r2SCAN+rVV10 gives YMnInSe<sub>3</sub> in P2<sub>1</sub>/m, No. 11 an electrons per atom (filled shells, Y 4d) of 1.8, an electrons per atom (filled shells, Mn 3d) of 5.4, a band centre from the valence band top (filled shells, Mn 3d) of -3.13 eV, an electrons per atom (filled shells, In 5s) of 1.9, a band centre from the valence band top (filled shells, In 5s) of -3.15 eV and an electrons per atom (filled shells, In 5p) of 1.0.
r2SCAN predicts that YbAsS in Pnma, No. 62 has an electrons per atom (filled shells, Yb 5d) of 1.8, an electrons per atom (filled shells, Yb 4f) of 13.5, a band centre from the Fermi level (filled shells, Yb 4f) of -0.99 eV, an electrons per atom (filled shells, As 4s) of 1.6, a band centre from the Fermi level (filled shells, As 4s) of -10.37 eV and an electrons per atom (filled shells, As 4p) of 3.3.
r2SCAN gives Ti<sub>3</sub>GeC in Cmcm, No. 63 an electrons per atom (filled shells, C 2p) of 3.4 and a band centre from the Fermi level (filled shells, C 2p) of -3.49 eV.
r2SCAN gives Zn<sub>3</sub>Ti<sub>2</sub>O<sub>7</sub> in Cmc2<sub>1</sub>, No. 36 an electrons per atom (filled shells, Zn 3d) of 9.9, a band centre from the valence band top (filled shells, Zn 3d) of -4.41 eV, an electrons per atom (filled shells, Ti 3d) of 1.9, a band centre from the valence band top (filled shells, Ti 3d) of -3.34 eV, an electrons per atom (filled shells, O 2p) of 5.1 and a band centre from the valence band top (filled shells, O 2p) of -2.54 eV.
r2SCAN+U gives usovite-type Ba<sub>2</sub>CaCuFe<sub>2</sub>F<sub>14</sub> an electrons per atom (filled shells, F 2p) of 5.7 and a band centre from the valence band top (filled shells, F 2p) of -2.56 eV.
r2SCAN+rVV10 predicts that TiSnO<sub>3</sub> in I4/m, No. 87 has an electrons per atom (filled shells, Ti 3d) of 2.0, a band centre from the valence band top (filled shells, Ti 3d) of -4.54 eV, an electrons per atom (filled shells, Sn 5s) of 1.6, a band centre from the valence band top (filled shells, Sn 5s) of -4.16 eV, an electrons per atom (filled shells, Sn 5p) of 1.1 and a band centre from the valence band top (filled shells, Sn 5p) of -3.45 eV.
r2SCAN gives Ca<sub>3</sub>Pt<sub>2</sub>In<sub>3</sub> in P-62m, No. 189 an electrons per atom (filled shells, Pt 5d) of 9.4, a band centre from the Fermi level (filled shells, Pt 5d) of -2.94 eV, an electrons per atom (filled shells, In 5s) of 1.4, a band centre from the Fermi level (filled shells, In 5s) of -5.40 eV, an electrons per atom (filled shells, In 5p) of 2.4 and a band centre from the Fermi level (filled shells, In 5p) of -2.25 eV.
r2SCAN gives RhPt<sub>4</sub>Zn<sub>5</sub> in P4/mmm, No. 123 an electrons per atom (filled shells, Rh 4d) of 8.8, a band centre from the Fermi level (filled shells, Rh 4d) of -2.15 eV, an electrons per atom (filled shells, Pt 5d) of 9.3, a band centre from the Fermi level (filled shells, Pt 5d) of -3.55 eV, an electrons per atom (filled shells, Zn 3d) of 10 and a band centre from the Fermi level (filled shells, Zn 3d) of -7.40 eV.
r2SCAN+U predicts that LiLa4CoO8 in Cmmm has an electrons per atom (filled shells, La 5d) of 1.2, a band centre from the valence band top (filled shells, La 5d) of -2.58 eV, an electrons per atom (filled shells, La 4f) of 0.2, a band centre from the valence band top (filled shells, La 4f) of -1.72 eV, an electrons per atom (filled shells, Co 3d) of 7.0 and a band centre from the valence band top (filled shells, Co 3d) of -2.93 eV.
r2SCAN gives Mn<sub>2</sub>Fe<sub>2</sub>IrPtAl<sub>2</sub> in P-4m2, No. 115 an electrons per atom (filled shells, Mn 3d) of 5.6, a band centre from the Fermi level (filled shells, Mn 3d) of -3.04 eV, an electrons per atom (filled shells, Fe 3d) of 6.8, a band centre from the Fermi level (filled shells, Fe 3d) of -2.43 eV, an electrons per atom (filled shells, Ir 5d) of 8.2 and a band centre from the Fermi level (filled shells, Ir 5d) of -3.40 eV.
r2SCAN+rVV10 predicts that TlPb2LaBr8 in P2/m has an electrons per atom (filled shells, Tl 6s) of 2.0, a band centre from the valence band top (filled shells, Tl 6s) of -3.27 eV, an electrons per atom (filled shells, Tl 6p) of 0.8, an electrons per atom (filled shells, Pb 6s) of 2.0, a band centre from the valence band top (filled shells, Pb 6s) of -6.75 eV and an electrons per atom (filled shells, Pb 6p) of 1.3.
r2SCAN gives Zr4Mo2In3C3 in C2/c an electrons per atom (filled shells, Zr 4d) of 3.0, a band centre from the Fermi level (filled shells, Zr 4d) of -2.92 eV, an electrons per atom (filled shells, Mo 4d) of 5.1, a band centre from the Fermi level (filled shells, Mo 4d) of -2.98 eV, an electrons per atom (filled shells, In 5s) of 1.1 and a band centre from the Fermi level (filled shells, In 5s) of -5.84 eV.
r2SCAN gives LaNbRu in P4/nmm, No. 129 an electrons per atom (filled shells, La 5d) of 2.2, a band centre from the Fermi level (filled shells, La 5d) of -1.70 eV, an electrons per atom (filled shells, La 4f) of 0.1, a band centre from the Fermi level (filled shells, La 4f) of -1.58 eV, an electrons per atom (filled shells, Nb 4d) of 4.1 and a band centre from the Fermi level (filled shells, Nb 4d) of -2.38 eV.
r2SCAN+rVV10 predicts that RbTl<sub>3</sub>U<sub>2</sub>Te<sub>6</sub> in C2/m, No. 12 has an electrons per atom (filled shells, Rb 4p) of 6.0, a band centre from the valence band top (filled shells, Rb 4p) of -10.96 eV, an electrons per atom (filled shells, Tl 6s) of 1.9, a band centre from the valence band top (filled shells, Tl 6s) of -4.86 eV, an electrons per atom (filled shells, Tl 6p) of 1.1 and an electrons per atom (filled shells, U 6d) of 2.4.
r2SCAN gives YbSi<sub>2</sub>O<sub>2</sub>N<sub>2</sub> in P1, No. 1 an electrons per atom (filled shells, Yb 5d) of 0.8, a band centre from the valence band top (filled shells, Yb 5d) of -7.15 eV, an electrons per atom (filled shells, Yb 4f) of 13.9, a band centre from the valence band top (filled shells, Yb 4f) of -0.11 eV, an electrons per atom (filled shells, Si 3p) of 1.0 and a band centre from the valence band top (filled shells, Si 3p) of -8.80 eV.
r2SCAN predicts that LaVB<sub>4</sub> in P6/mmm, No. 191 has an electrons per atom (filled shells, B 2p) of 2.5 and a band centre from the Fermi level (filled shells, B 2p) of -4.64 eV.
r2SCAN+rVV10 gives C<sub>22</sub>H<sub>20</sub>N<sub>2</sub>O<sub>3</sub> in P1, No. 1 an electrons per atom (filled shells, C 2p) of 2.8, a band centre from the valence band top (filled shells, C 2p) of -5.01 eV, an electrons per atom (filled shells, H 1s) of 0.7, a band centre from the valence band top (filled shells, H 1s) of -5.93 eV, an electrons per atom (filled shells, O 2p) of 4.3 and a band centre from the valence band top (filled shells, O 2p) of -4.58 eV.
r2SCAN+U gives Mn<sub>4</sub>Ta<sub>2</sub>O<sub>9</sub> in P-3c1, No. 165 an electrons per atom (filled shells, Mn 3d) of 5.2, a band centre from the valence band top (filled shells, Mn 3d) of -2.35 eV, an electrons per atom (filled shells, Ta 5d) of 2.4, a band centre from the valence band top (filled shells, Ta 5d) of -4.98 eV, an electrons per atom (filled shells, O 2p) of 5.1 and a band centre from the valence band top (filled shells, O 2p) of -3.78 eV.
r2SCAN+rVV10 gives Th5GeSe4 in Immm an electrons per atom (filled shells, Th 6d) of 2.8, a band centre from the Fermi level (filled shells, Th 6d) of -3.20 eV, an electrons per atom (filled shells, Th 5f) of 0.6, a band centre from the Fermi level (filled shells, Th 5f) of -1.79 eV, an electrons per atom (filled shells, Ge 4s) of 1.2 and a band centre from the Fermi level (filled shells, Ge 4s) of -8.40 eV.
r2SCAN predicts that Ta<sub>3</sub>Nb<sub>4</sub>Sn in P4/mmm, No. 123 has an electrons per atom (filled shells, Ta 5d) of 4.0, a band centre from the Fermi level (filled shells, Ta 5d) of -1.69 eV, an electrons per atom (filled shells, Nb 4d) of 4.3, a band centre from the Fermi level (filled shells, Nb 4d) of -1.83 eV, an electrons per atom (filled shells, Sn 5s) of 1.2 and a band centre from the Fermi level (filled shells, Sn 5s) of -8.42 eV.
r2SCAN predicts that CaZn<sub>3</sub>Ga<sub>2</sub> in Immm, No. 71 has an electrons per atom (filled shells, Zn 3d) of 10, a band centre from the Fermi level (filled shells, Zn 3d) of -7.49 eV, an electrons per atom (filled shells, Ga 4s) of 1.5, a band centre from the Fermi level (filled shells, Ga 4s) of -6.53 eV, an electrons per atom (filled shells, Ga 4p) of 3.4 and a band centre from the Fermi level (filled shells, Ga 4p) of -2.63 eV.
r2SCAN gives KCeBe2H8 in R-3m an electrons per atom (filled shells, H 1s) of 1.1 and a band centre from the valence band top (filled shells, H 1s) of -4.01 eV.
r2SCAN+rVV10 gives La<sub>2</sub>YZrO in P4/mmm, No. 123 an electrons per atom (filled shells, La 5d) of 2.3, a band centre from the Fermi level (filled shells, La 5d) of -1.30 eV, an electrons per atom (filled shells, La 4f) of 0.1, a band centre from the Fermi level (filled shells, La 4f) of -1.50 eV, an electrons per atom (filled shells, Y 4d) of 1.7 and a band centre from the Fermi level (filled shells, Y 4d) of -1.72 eV.
r2SCAN+U predicts that Ca<sub>4</sub>FeAl<sub>5</sub>Si<sub>6</sub>O<sub>24</sub>(OH)<sub>2</sub> in Pm, No. 6 has an electrons per atom (filled shells, Fe 3d) of 5.6, a band centre from the valence band top (filled shells, Fe 3d) of -5.67 eV, an electrons per atom (filled shells, Al 3p) of 0.7, a band centre from the valence band top (filled shells, Al 3p) of -4.49 eV, an electrons per atom (filled shells, H 1s) of 0.4 and a band centre from the valence band top (filled shells, H 1s) of -6.57 eV.
r2SCAN gives L21 Ru<sub>2</sub>CrGe an electrons per atom (filled shells, Ge 4p) of 2.8 and a band centre from the valence band top (filled shells, Ge 4p) of -5.01 eV.
r2SCAN gives Zn<sub>2</sub>In<sub>2</sub>Sn in P4/mbm, No. 127 an electrons per atom (filled shells, Sn 5s) of 1.6, a band centre from the Fermi level (filled shells, Sn 5s) of -6.82 eV, an electrons per atom (filled shells, Sn 5p) of 2.7 and a band centre from the Fermi level (filled shells, Sn 5p) of -3.26 eV.
r2SCAN predicts that YHfGe in I4/mmm, No. 139 has an electrons per atom (filled shells, Y 4d) of 2.0, a band centre from the Fermi level (filled shells, Y 4d) of -1.84 eV, an electrons per atom (filled shells, Hf 5d) of 3.0, a band centre from the Fermi level (filled shells, Hf 5d) of -1.85 eV, an electrons per atom (filled shells, Ge 4s) of 1.3 and a band centre from the Fermi level (filled shells, Ge 4s) of -8.72 eV.
r2SCAN+rVV10 predicts that Ba<sub>2</sub>SiS<sub>4</sub> in P2<sub>1</sub>/c, No. 14 has an electrons per atom (filled shells, Ba 5p) of 6.0, a band centre from the valence band top (filled shells, Ba 5p) of -11.85 eV, an electrons per atom (filled shells, Si 3p) of 2.2, an electrons per atom (filled shells, S 3p) of 5.1 and a band centre from the valence band top (filled shells, S 3p) of -1.66 eV.
r2SCAN gives Ruddlesden–Popper Li<sub>2</sub>La<sub>2</sub>Ti<sub>3</sub>O<sub>10</sub> an electrons per atom (filled shells, O 2p) of 4.9 and a band centre from the valence band top (filled shells, O 2p) of -2.09 eV.
r2SCAN+rVV10 predicts that LaYIn<sub>2</sub>Se<sub>4</sub> in P2/m, No. 10 has an electrons per atom (filled shells, In 5p) of 0.9, an electrons per atom (filled shells, Se 4p) of 4.6 and a band centre from the valence band top (filled shells, Se 4p) of -3.06 eV.
r2SCAN predicts that ordered Hf<sub>2.5</sub>Ti<sub>0.5</sub>In in I4/mmm, No. 139 has an electrons per atom (filled shells, In 5p) of 2.3 and a band centre from the Fermi level (filled shells, In 5p) of -3.04 eV.
r2SCAN+rVV10 gives Na2TlLaI6 in R3 an electrons per atom (filled shells, Tl 6s) of 2.0, a band centre from the valence band top (filled shells, Tl 6s) of -3.77 eV, an electrons per atom (filled shells, Tl 6p) of 0.9, an electrons per atom (filled shells, La 5d) of 1.7, an electrons per atom (filled shells, La 4f) of 0.2 and a band centre from the valence band top (filled shells, La 4f) of -0.99 eV.